First-principles data

MACE-MPA-0+D3(BJ) (machine-learned potential) run on InGaS2 in R3m, No. 160 finished: conventional cell volume (hexagonal axes) = 291.3 Å³, number of formula units Z = 3
vdW-DF3-opt1 run on Hf4TiS4Se6 in P3m1, No. 156 finished: conventional cell volume = 339.8 Å³, number of formula units Z = 1
r²SCAN run on Mg2Ti3O2N3 in I4/mmm finished: conventional cell volume (20 atoms) = 189.6 Å³
revPBE+D3 run on hexagonal LaBr3 finished: conventional cell volume = 248.4 Å³, number of atoms in the cell = 8, volume per atom = 31.05 Å³
GGA-PBE run on MnSiB in Cmcm, No. 63 finished: conventional cell volume (12 atoms) = 115.4 Å³, volume per atom = 9.620 Å³
GGA-PBEsol run on HfCuGa in Pnma, No. 62 finished: conventional cell volume (Z = 4) = 187.4 Å³
GGA-PBEsol run on A15 Mo3Ir finished: conventional cell volume = 120.8 Å³, number of atoms in the cell = 8, volume per atom = 15.10 Å³
r2SCAN+rVV10 run on MnCrO4 in Cmmm finished: conventional cell volume = 111.0 Å³, number of formula units Z = 2, volume per atom = 9.250 Å³
r²SCAN run on ZnCdHg3STe4 in Cm, No. 8 finished: conventional cell volume = 638.2 Å³, number of formula units Z = 2
r2SCAN+U run on Gd2Ni2O5 in P4/mmm, No. 123 finished: conventional cell volume (Z = 1) = 103.9 Å³
r2SCAN+U+rVV10 run on Cs2CuVCl6 in P-3m1, No. 164 finished: conventional cell volume (Z = 1) = 260.2 Å³, volume per atom = 26.02 Å³
r2SCANh run on BiGa7Nb8O32 in Cm finished: conventional cell volume (Z = 2) = 1227 Å³, volume per atom = 12.78 Å³
HSE run on TaPd2 in Cmcm (remark: doubtful) finished: conventional cell volume = 188.6 Å³, number of atoms in the cell = 12, volume per atom = 15.71 Å³
PET-MAD-S 1.6 (machine-learned potential) run on CaAu2InS4 in I-42m, No. 121 finished: conventional cell volume (Z = 2) = 351.2 Å³, volume per atom = 21.95 Å³
AM05 run on MgPdO3 in P6_3/mmc, No. 194 finished: conventional cell volume (10 atoms) = 159.5 Å³
SevenNet-0 (machine-learned potential) run on GdY3Lu4O12 in Pm finished: conventional cell volume (Z = 1) = 274.3 Å³, volume per atom = 13.72 Å³
GGA-PBE run on InGaN2 in R3m, No. 160 finished: conventional cell volume (hexagonal axes) = 166.7 Å³, number of formula units Z = 3
r²SCAN run on orthorhombic EuF3 finished: conventional cell volume = 207.5 Å³, number of formula units Z = 4
PET-MAD-S 1.6 (machine-learned potential) run on AgGaS2 in Amm2, No. 38 finished: conventional cell volume (Z = 2) = 156.1 Å³, volume per atom = 19.51 Å³
r²SCAN run on Y6Rh5Ir in Cmmm finished: conventional cell volume (24 atoms) = 478.3 Å³
PET-MAD-S 1.6 (machine-learned potential) run on Ba4H3FCl4 in I-42m finished: conventional cell volume = 559.3 Å³, number of atoms in the cell = 24
PET-OMat-S (machine-learned potential) run on CsSnTe2S in P1, No. 1 finished: conventional cell volume = 411.4 Å³, number of formula units Z = 2
GFN1-xTB (tight binding) run on In3GaP4 in R3m, No. 160 finished: conventional cell volume (hexagonal axes, 24 atoms) = 607.6 Å³
r2SCAN+D4 run on Pb7O4(BO3)Br3 in C2/c, No. 15 finished: conventional cell volume = 3087 Å³, number of atoms in the cell = 144, volume per atom = 21.44 Å³
HSE run on HfNb3C4 in Pm-3m finished: conventional cell volume = 90.82 Å³, number of atoms in the cell = 8, volume per atom = 11.35 Å³
r²SCAN run on Na2IrTaO6 in P2_1/c, No. 14 finished: conventional cell volume (Z = 2) = 226.2 Å³, volume per atom = 11.31 Å³
GGA-PBEsol run on BaSr2RhO5 in Immm (remark: doubtful) finished: conventional cell volume = 264.5 Å³, number of formula units Z = 2
r2SCAN+D3(BJ)-ATM run on Al4BAs3Sb2 in R3m finished: conventional cell volume (hexagonal axes) = 702.7 Å³, number of formula units Z = 3
MACE-MPA-0 (machine-learned potential) run on Sn3Pb5O12 in P1 finished: conventional cell volume = 311.4 Å³, number of atoms in the cell = 20
r²SCAN run on Ca2ErRh2 in Immm, No. 71 finished: conventional cell volume = 235.7 Å³, number of atoms in the cell = 10
r2SCAN+rVV10 run on Y3GeTaCl5 in Pm, No. 6 finished: conventional cell volume (Z = 8) = 1954 Å³
GGA-PBEsol run on BaSrSn2Se6 in Imm2, No. 44 finished: conventional cell volume (20 atoms) = 569.4 Å³